DFT results

hybrid DFT (HSE06) predicts that AgAuNiSn (space group P3m1) (under 5 GPa) has a volume of 17 Å³/atom.

HSE06+D3 gives C2HgN2 (space group I-42d) (+1.5% shear strain between [110] and [001]) a theoretical band gap of 6.3 eV.